Calculated properties

1. Ir$_3$Zr$_2$Si (R-3m): r2SCAN meta-GGA energy above hull (E$_{hull}$) 46 meV atom⁻¹, energy of cohesion 7.22 eV per atom, total density of states (TDOS) at E$_F$ 0.48 per eV per atom, bare linear specific-heat coefficient γ$_b$ 6.72 mJ/(mol K²), density ρ 13.48 g/cm^3, DFT+SOC formation energy -0.984 eV per atom
2. PuPa$_2$O$_6$ (P-3m1): r2SCAN meta-GGA energy above hull (E$_{hull}$) 3 meV atom⁻¹, energy of cohesion 7.54 eV per atom, total density of states (TDOS) at E$_F$ 0.39 per eV per atom, bare linear specific-heat coefficient γ$_b$ 8.28 mJ/(mol K²), density ρ 10.88 g/cm^3, DFT+SOC formation energy -3.874 eV per atom
3. Mo$_2$Zr (P6$_3$/mmc): r2SCAN meta-GGA energy above hull (E$_{hull}$) 26 meV atom⁻¹, energy of cohesion 5.75 eV per atom, total density of states (TDOS) at E$_F$ 0.53 per eV per atom, bare linear specific-heat coefficient γ$_b$ 3.72 mJ/(mol K²), density ρ 8.58 g/cm^3 [experimental value: Mo2Zr (C15 Laves, Fd-3m): density 8605 kg/m³ (polycrystal, X-ray density)]
4. In$_6$Cu$_6$La (Immm): r2SCAN meta-GGA energy above hull (E$_{hull}$) 20 meV atom⁻¹, energy of cohesion 3.40 eV per atom, total density of states (TDOS) at E$_F$ 0.24 per eV per atom, bare linear specific-heat coefficient γ$_b$ 7.3 mJ/(mol K²), density ρ 8.58 g/cm^3
5. CaSnP (P4/nmm): r2SCAN+rVV10 energy above hull (E$_{hull}$) 0.0 meV atom⁻¹, energy of cohesion 3.95 eV per atom, total density of states (TDOS) at E$_F$ 0.23 per eV per atom, bare linear specific-heat coefficient γ$_b$ 1.62 mJ/(mol K²), density ρ 4.15 g/cm^3, DFT+SOC formation energy -0.872 eV per atom
6. Ga$_3$Zr$_2$Mg$_3$ (Pmmm): r2SCAN meta-GGA energy above hull (E$_{hull}$) 24 meV atom⁻¹, energy of cohesion 3.53 eV per atom, total density of states (TDOS) at E$_F$ 0.34 per eV per atom, bare linear specific-heat coefficient γ$_b$ 6.32 mJ/(mol K²), density ρ 5.18 g/cm^3
7. YbLaS$_3$ (Cmcm): r2SCAN meta-GGA energy above hull (E$_{hull}$) 52 meV atom⁻¹, energy of cohesion 5.26 eV per atom, total density of states (TDOS) at E$_F$ 0.16 per eV per atom, bare linear specific-heat coefficient γ$_b$ 1.85 mJ/(mol K²), density ρ 5.66 g/cm^3, DFT+SOC formation energy -2.314 eV per atom [experimental value: YbLaS3 (β, NdYbS3 type): density 5.79 g/cm³ (single crystal, X-ray)]
8. AlPd$_4$Y$_2$Ge$_3$ (P-4m2): r2SCAN meta-GGA energy above hull (E$_{hull}$) 52 meV atom⁻¹, energy of cohesion 4.86 eV per atom, total density of states (TDOS) at E$_F$ 0.50 per eV per atom, bare linear specific-heat coefficient γ$_b$ 11.8 mJ/(mol K²), density ρ 7.75 g/cm^3
9. La3Pt8Bi (R3m): r2SCAN meta-GGA energy above hull (E$_{hull}$) 49 meV atom⁻¹, energy of cohesion 5.92 eV per atom, total density of states (TDOS) at E$_F$ 0.49 per eV per atom, bare linear specific-heat coefficient γ$_b$ 13.8 mJ/(mol K²), density ρ 15.14 g/cm^3, DFT+SOC formation energy -0.928 eV per atom
10. Al$_7$Ag (Fm-3m): r2SCAN meta-GGA energy above hull (E$_{hull}$) 38 meV atom⁻¹, energy of cohesion 3.47 eV per atom, total density of states (TDOS) at E$_F$ 0.31 per eV per atom, bare linear specific-heat coefficient γ$_b$ 5.76 mJ/(mol K²), density ρ 3.82 g/cm^3
11. PuS (R-3m): r2SCAN meta-GGA energy above hull (E$_{hull}$) 0.0 meV atom⁻¹, energy of cohesion 5.28 eV per atom, total density of states (TDOS) at E$_F$ 0.45 per eV per atom, bare linear specific-heat coefficient γ$_b$ 2.12 mJ/(mol K²), density ρ 10.34 g/cm^3, DFT+SOC formation energy -2.145 eV per atom [experimental value: PuS (Fm-3m): density 10.6 g/cm³ (100% theoretical density), formation enthalpy -105 kcal/mol (298 K)]
12. CrCu$_2$YSr$_2$O$_8$ (P4/mmm): r2SCAN+U energy above hull (E$_{hull}$) 64 meV atom⁻¹, total density of states (TDOS) at E$_F$ 0.32 per eV per atom, bare linear specific-heat coefficient γ$_b$ 10.5 mJ/(mol K²), density ρ 5.83 g/cm^3
13. Ba2IrPtZn6 (Fm-3m): r2SCAN meta-GGA energy above hull (E$_{hull}$) 0.0 meV atom⁻¹, energy of cohesion 3.04 eV per atom, total density of states (TDOS) at E$_F$ 0.21 per eV per atom, bare linear specific-heat coefficient γ$_b$ 4.8 mJ/(mol K²), density ρ 7.54 g/cm^3, DFT+SOC formation energy -0.461 eV per atom
14. MgSrBa$_6$ (I4/mmm): r2SCAN meta-GGA energy above hull (E$_{hull}$) 61 meV atom⁻¹, energy of cohesion 1.94 eV per atom, total density of states (TDOS) at E$_F$ 0.78 per eV per atom, bare linear specific-heat coefficient γ$_b$ 14.72 mJ/(mol K²), density ρ 3.30 g/cm^3
15. SnMg$_5$Y$_6$ (Cmmm): r2SCAN meta-GGA energy above hull (E$_{hull}$) 25 meV atom⁻¹, energy of cohesion 3.30 eV per atom, total density of states (TDOS) at E$_F$ 0.88 per eV per atom, bare linear specific-heat coefficient γ$_b$ 25.0 mJ/(mol K²), density ρ 3.94 g/cm^3, DFT+SOC formation energy -0.254 eV per atom
16. Sr5Au2Si2 (Cmce): r2SCAN meta-GGA energy above hull (E$_{hull}$) 57 meV atom⁻¹, energy of cohesion 3.38 eV per atom, total density of states (TDOS) at E$_F$ 0.69 per eV per atom, bare linear specific-heat coefficient γ$_b$ 14.67 mJ/(mol K²), density ρ 5.33 g/cm^3, DFT+SOC formation energy -0.583 eV per atom
17. Ga$_2$NiCo$_2$ (Cmcm): r2SCAN meta-GGA energy above hull (E$_{hull}$) 54 meV atom⁻¹, energy of cohesion 4.15 eV per atom, total density of states (TDOS) at E$_F$ 0.47 per eV per atom, bare linear specific-heat coefficient γ$_b$ 5.60 mJ/(mol K²), density ρ 8.99 g/cm^3
18. GaZn$_2$Cu (Cmcm): r2SCAN meta-GGA energy above hull (E$_{hull}$) 68 meV atom⁻¹, energy of cohesion 2.44 eV per atom, total density of states (TDOS) at E$_F$ 0.28 per eV per atom, bare linear specific-heat coefficient γ$_b$ 2.68 mJ/(mol K²), density ρ 7.61 g/cm^3
19. AgNi$_4$Mg (F-43m): r2SCAN meta-GGA energy above hull (E$_{hull}$) 77 meV atom⁻¹, energy of cohesion 3.87 eV per atom, total density of states (TDOS) at E$_F$ 0.62 per eV per atom, bare linear specific-heat coefficient γ$_b$ 8.76 mJ/(mol K²), density ρ 7.99 g/cm^3
20. Bi$_3$MgSc$_5$ (P6$_3$/mcm): r2SCAN meta-GGA energy above hull (E$_{hull}$) 109 meV atom⁻¹, energy of cohesion 3.71 eV per atom, total density of states (TDOS) at E$_F$ 0.67 per eV per atom, bare linear specific-heat coefficient γ$_b$ 14.22 mJ/(mol K²), density ρ 6.83 g/cm^3, DFT+SOC formation energy -0.489 eV per atom
21. ordered Sr$_{0.5}$Ca$_{0.5}$Cu$_5$ (Pmmm): r2SCAN meta-GGA energy above hull (E$_{hull}$) 0.0 meV atom⁻¹, energy of cohesion 3.65 eV per atom, total density of states (TDOS) at E$_F$ 0.39 per eV per atom, bare linear specific-heat coefficient γ$_b$ 5.46 mJ/(mol K²), density ρ 6.95 g/cm^3
22. GaPd$_9$La$_2$ (Cmmm): r2SCAN meta-GGA energy above hull (E$_{hull}$) 6 meV atom⁻¹, energy of cohesion 4.69 eV per atom, total density of states (TDOS) at E$_F$ 0.42 per eV per atom, bare linear specific-heat coefficient γ$_b$ 12.0 mJ/(mol K²), density ρ 9.85 g/cm^3
23. Ce4AsS3 (I4/mmm): r2SCAN meta-GGA energy above hull (E$_{hull}$) 0.0 meV atom⁻¹, energy of cohesion 5.66 eV per atom, total density of states (TDOS) at E$_F$ 0.68 per eV per atom, bare linear specific-heat coefficient γ$_b$ 12.80 mJ/(mol K²), density ρ 5.96 g/cm^3
24. Fe$_{14}$CrGe (Cmmm): r2SCAN meta-GGA energy above hull (E$_{hull}$) 41 meV atom⁻¹, energy of cohesion 4.54 eV per atom, total density of states (TDOS) at E$_F$ 0.62 per eV per atom, bare linear specific-heat coefficient γ$_b$ 23.5 mJ/(mol K²), density ρ 7.89 g/cm^3
25. Ir$_3$TiY$_2$Si$_4$ (P-4m2): r2SCAN meta-GGA energy above hull (E$_{hull}$) 69 meV atom⁻¹, energy of cohesion 6.32 eV per atom, total density of states (TDOS) at E$_F$ 0.64 per eV per atom, bare linear specific-heat coefficient γ$_b$ 15.0 mJ/(mol K²), density ρ 8.90 g/cm^3, DFT+SOC formation energy -1.023 eV per atom
26. Y$_4$SiSe$_2$ (Cmcm): r2SCAN+rVV10 energy above hull (E$_{hull}$) 90 meV atom⁻¹, energy of cohesion 5.37 eV per atom, total density of states (TDOS) at E$_F$ 0.50 per eV per atom, bare linear specific-heat coefficient γ$_b$ 8.26 mJ/(mol K²), density ρ 5.08 g/cm^3
27. MnZrSi (P4/nmm): r2SCAN meta-GGA energy above hull (E$_{hull}$) 45 meV atom⁻¹, energy of cohesion 5.25 eV per atom, total density of states (TDOS) at E$_F$ 0.50 per eV per atom, bare linear specific-heat coefficient γ$_b$ 3.54 mJ/(mol K²), density ρ 5.94 g/cm^3
28. Ca3Au2Sn4 (C2/m): r2SCAN meta-GGA energy above hull (E$_{hull}$) 86 meV atom⁻¹, energy of cohesion 3.54 eV per atom, total density of states (TDOS) at E$_F$ 0.39 per eV per atom, bare linear specific-heat coefficient γ$_b$ 8.19 mJ/(mol K²), density ρ 7.18 g/cm^3, DFT+SOC formation energy -0.639 eV per atom
29. Cd$_2$Sr$_5$Sb$_5$F (Cmcm): r2SCAN+rVV10 energy above hull (E$_{hull}$) 0.0 meV atom⁻¹, energy of cohesion 3.50 eV per atom, total density of states (TDOS) at E$_F$ 0.06 per eV per atom, bare linear specific-heat coefficient γ$_b$ 1.9 mJ/(mol K²), density ρ 5.51 g/cm^3, DFT+SOC formation energy -1.404 eV per atom
30. Al$_3$IrRu$_2$Sc$_3$ (P-62m): r2SCAN meta-GGA energy above hull (E$_{hull}$) 94 meV atom⁻¹, energy of cohesion 5.47 eV per atom, total density of states (TDOS) at E$_F$ 0.72 per eV per atom, bare linear specific-heat coefficient γ$_b$ 15.21 mJ/(mol K²), density ρ 6.65 g/cm^3, DFT+SOC formation energy -0.734 eV per atom
31. In$_2$RuNiLa$_6$ (R-3): r2SCAN meta-GGA energy above hull (E$_{hull}$) 66 meV atom⁻¹, energy of cohesion 4.33 eV per atom, total density of states (TDOS) at E$_F$ 0.83 per eV per atom, bare linear specific-heat coefficient γ$_b$ 19.6 mJ/(mol K²), density ρ 6.39 g/cm^3
32. K$_3$Rb$_2$TeO$_6$ (C2/m): r2SCAN meta-GGA energy above hull (E$_{hull}$) 81 meV atom⁻¹, energy of cohesion 3.40 eV per atom, total density of states (TDOS) at E$_F$ 0.80 per eV per atom, bare linear specific-heat coefficient γ$_b$ 22.7 mJ/(mol K²), density ρ 3.77 g/cm^3, DFT+SOC formation energy -1.443 eV per atom